DFT results

YMg5Pt6 [P2/m] by r2SCAN meta-GGA -> unit-cell volume 197.8 Å³, number of formula units Z 1
Ga3Al3As2N4 [Cm] by PET-OMAD-S (machine-learned potential) -> unit-cell volume 333.9 Å³, number of formula units Z 2